Computed values

At the DFT (r2SCAN) level, La2Ni8B2H (Cmm2) shows a total spin moment of 0.00 μB per formula unit.
At the DFT (r2SCAN) level, HMg2Pt (I4/mcm) shows a magnetic moment per formula unit of 0.00 μB.
According to BEEF-vdW, EuIn5Ni (P4/mmm) has a total magnetic moment of 0.00 μB/formula unit.
At the DFT (r2SCAN) level, Pt6Sn5 (C2/c) shows a magnetic moment of 0.00 μB/formula unit.
At the DFT-PBEsol level, NaNiTe2 (C2/c) shows a net moment per formula unit of 0.27 μB.
According to DFT (r2SCAN), rhombohedral LaOF (R-3m) has a net moment per formula unit of 0.00 μB.
According to DFT (LDA), CoPt2Cu (Pmmm) has a total magnetic moment of 2.48 μB/formula unit.
According to DFT-PBEsol, CrIr10Ta (C2/m) (remark: another spin order may be lower) has a magnetic moment per formula unit of 0.68 μB.
According to HSE06+D3, KSbSn (P63mc) has a total spin moment per formula unit of 0.00 μB.
According to DFT (r2SCAN), cubic F6FeK2Li has a total magnetic moment of 0.00 μB per formula unit.
At the DFT-PBEsol level, CMn3Ti3 (Fd-3m) (remark: the magnetic order is undecided) shows a net magnetic moment of 0.69 μB per formula unit.
According to HISS, MnS2O6F2 (P-3) (remark: other calculations of this phase find no net moment) has a total spin moment of 5.00 μB/formula unit.
At the DFT (LDA) level, Ti3RhCo8 (P2/m) (remark: another spin order may be lower) shows a magnetic moment of 1.73 μB/formula unit.
According to DFT-PBE, Mn2GaAl2Si (P4mm) (remark: another spin order may be lower) has a net moment of 3.78 μB/formula unit.
At the r²SCAN+rVV10 level, BaBeC2N4 (Pnma) shows a magnetic moment of 0.00 μB/formula unit.
According to r²SCAN+rVV10, HfLa2SeTe4 (Pnma) has a net moment of 0.00 μB/formula unit.
At the DFT (r2SCAN) level, Ba2LaO6Os (C2/m) shows a magnetic moment of 0.00 μB/formula unit.
At the DFT (r2SCAN) level, TiSn4O10 (P-1) shows a net moment of 0.00 μB per formula unit.
At the rev-vdW-DF2 level, cubic tin telluride shows a net moment of 0.00 μB/formula unit.
According to DFT-PBE, FeZr2 (I4/mcm) has a net magnetic moment of 0.00 μB per formula unit.
According to DFT-PBE, Ca5SbAs2 (I4/mcm) has a magnetic moment of 0.98 μB/formula unit.
According to r²SCAN+rVV10, K2MgSe2 (Ibam) has a total spin moment of 0.00 μB/formula unit.
At the DFT-PBEsol level, Nd2O12Pb2W2Zn (R-3) (remark: another spin order may be lower) shows a magnetic moment of 6.00 μB/formula unit.
At the PBEsol+SOC level, CrFe2Nb2Ru (C2/m) (remark: another spin order may be lower) shows a net magnetic moment of 1.04 μB/formula unit.
According to DFT (r2SCAN), C3GeNb6 (P21/m) has a net magnetic moment per formula unit of 0.00 μB.
At the r²SCAN+rVV10 level, Bi11La16RuTe4 (I4/mmm) (remark: the magnetic order is undecided) shows a total spin moment of 0.82 μB per formula unit.
At the LDA (VWN) level, manganese ditelluride (P63/mmc) (remark: another spin order may be lower) shows a magnetic moment per formula unit of 2.39 μB.
At the hybrid DFT (HSE06) level, AsBO6Ti (P2) shows a total spin moment of 0.00 μB per formula unit.
According to HSEsol, Ag2Ga2STe3 (C2) has a magnetic moment per formula unit of 0.00 μB.
At the DFT (r2SCAN) level, Cu4O3 (I41/amd) shows a net moment per formula unit of 0.00 μB.
At the r²SCAN+rVV10 level, Li3Na3Sb2 (P-4m2) shows a net moment per formula unit of 0.00 μB.
According to r²SCAN+rVV10, CaSnTe2 (C2/m) has a total magnetic moment of 0.00 μB/formula unit.